Computed values

[r2SCAN] tetragonal Ni7GaGe2 (I4/mmm, no. 139): states at the Fermi level = 0.41 per eV per atom
[r2SCAN] monoclinic La3Pt8Ge3 (C2/m, no. 12): states at the Fermi level = 0.40 per eV per atom
[r2SCAN] monoclinic La6Ir3Pt (P21/m, no. 11): states at the Fermi level = 0.63 per eV per atom
[r2SCAN] Sc2CoSn2 (Ibam): states at the Fermi level = 0.48 per eV per atom
[r2SCAN] Ti5Sn3O (P63/mcm): states at the Fermi level = 0.61 per eV per atom
[r²SCAN+rVV10] monoclinic BiInS2 (P2, no. 3): states at the Fermi level = 0.13 per eV per atom
[r2SCAN] monoclinic Li3Ce2PaSe6 (C2/m, no. 12): states at the Fermi level = 0.45 per eV per atom
[r²SCAN+rVV10] trigonal InCrTe2 (P-3m1, no. 164): states at the Fermi level = 0.32 per eV per atom